crystal	symmetry	functional	remark	result
Y2N	R-3m, rhombohedral	DFT-PBEsol	without LO-TO splitting	highest Γ-point phonon frequency 389 cm⁻¹
CaNi2Al2	P4/nmm, tetragonal	DFT (r2SCAN)	-	electric field gradient Vzz at Ca 0.60 ×10²¹ V/m²; calcium electric field gradient (EFG) asymmetry parameter 0.00; Ca quadrupolar coupling constant CQ (absolute value) 0.593 MHz; highest nuclear quadrupole resonance frequency of calcium 0.127 MHz
La4AsSe2S	Fmmm, orthorhombic	SevenNet-l3i5 (machine-learned potential)	-	G_Hill 29.84 GPa; isotropic Young's modulus in the Voigt–Reuss–Hill (VRH) scheme 78.58 GPa; νH 0.317; polycrystalline longitudinal sound velocity 4.265 km/s; transverse wave speed cT in a polycrystalline solid 2.209 km/s; Debye characteristic temperature from elastic data 242.9 K
Ca2RhTiO6	P21/c, monoclinic	DFT (r2SCAN)	-	Ti–O nearest-neighbor distance 1.94 angstrom; Rh–O nearest-neighbor distance 1.98 angstrom; Ca–O nearest-neighbor distance 2.33 angstrom